| Crystal | Symmetry | Theory | Result |
|---|---|---|---|
| monoclinic K6H2ICl3 | #12 | r2SCAN+rVV10 | conventional cell volume 739.7 Å³; number of formula units Z 2; volume per atom 30.82 Å³ |
| orthorhombic TaCrGe | #62 | DFT-r2SCAN | cell volume V 182.6 Å³; number of formula units Z 4 |
| orthorhombic SrCuNiZn2 | #63 | MACE-MPA-0 (machine-learned potential) | volume of the conventional unit cell 378.0 Å³; number of atoms in the cell 20 |
| cubic Laves phase SrAl2 | - | DFT-r2SCAN | unit-cell volume 563.3 Å³; number of formula units Z 8 |
| rhombohedral Ba2CuO2F | #166 | r2SCAN+rVV10 | unit cell volume (hexagonal axes) 378.2 Å³; number of atoms in the cell 18 |
| rhombohedral Mn2ScTaO6 | #146 | r2SCAN+U | unit cell volume (hexagonal axes, 30 atoms) 348.3 Å³; volume per atom 11.61 Å³ |
| Bi3SbS3Te3 | Pm | rVV10 | unit cell volume 309.9 Å³; number of atoms in the cell 10; volume per atom 30.99 Å³ |
| monoclinic In2GaAsP2 | #9 | r2SCAN+D3(BJ) | volume of the conventional unit cell 582.2 Å³; number of formula units Z 4; volume per atom 24.26 Å³ |
| hexagonal Pd2Ag7 | #189 | DFT-r2SCAN | unit cell volume 152.2 Å³; number of formula units Z 1 |
| orthorhombic Co5Mn3 | #25 | DFT-PBEsol | cell volume (8 atoms) 80.29 Å³ |
| perovskite praseodymium chromite | - | r2SCAN+U | conventional cell volume 233.6 Å³; number of atoms in the cell 20; volume per atom 11.68 Å³ |
| monoclinic Sr2NbMoO6 | #14 | DFT-r2SCAN | unit-cell volume (Z = 2) 259.4 Å³ |
| Mg3Sb2 | P42/nmc | r2SCAN+rVV10 | volume of the conventional unit cell 290.8 Å³; number of atoms in the cell 10 |
| rhombohedral bismuth telluride | #166 | vdW-DF-cx | cell volume V (hexagonal axes, 15 atoms) 509.1 Å³; volume per atom 33.94 Å³ |
| tetragonal Hf3TiO8 | #121 | optB88-vdW | conventional cell volume 265.9 Å³; number of formula units Z 2 |
| tetragonal RuPd2NiGe2 | #115 | PET-OMat-S (machine-learned potential) | volume of the unit cell (6 atoms) 88.33 Å³ |